First-principles data

## LiCa$_{6}$LaTi$_{8}$O$_{24}$ in Pm
HSE06 hybrid DFT results
calculated band gap with spin-orbit coupling: 3.96 eV